compound  space group  theory  result
Au8Cu6InGa  Cmmm  GGA-PBEsol  unit-cell volume (32 atoms) 480.6 Å³; volume per atom 15.02 Å³
TlSr2BiO6  C2/m  r2SCAN meta-GGA  unit-cell volume 298.8 Å³; number of atoms in the cell 20
Tl2GeS  I-42d  HSE06 hybrid DFT  unit-cell volume (Z = 4) 483.5 Å³
Te3Se4  C2/m  rev-vdW-DF2  unit-cell volume 417.2 Å³; number of formula units Z 2
Cd2NF  R-3m  GGA-PBEsol  unit-cell volume (hexagonal axes) 169.4 Å³; number of formula units Z 3
Hf5TiCr2N8  I4/mmm  r2SCAN meta-GGA  unit-cell volume 347.1 Å³; number of atoms in the cell 32
RbLiMgTe2  I-4m2  PET-OMAD-S (machine-learned potential)  unit-cell volume 309.9 Å³; number of formula units Z 2
Na2TeF6  P312  DFT-LDA  unit-cell volume (9 atoms) 125.2 Å³
Ca3RhC4  C2/m  r2SCAN meta-GGA  unit-cell volume 256.6 Å³; number of atoms in the cell 16
Zr6NiGa2  P-62m  r2SCAN meta-GGA  unit-cell volume (Z = 1) 179.4 Å³; volume per atom 19.93 Å³
Mg2Ag3  I4/mmm  r2SCAN meta-GGA  unit-cell volume 178.1 Å³; number of formula units Z 2
ordered MgS0.5Te0.5  R3m  GGA-PBEsol  unit-cell volume (hexagonal axes) 330.5 Å³; number of atoms in the cell 12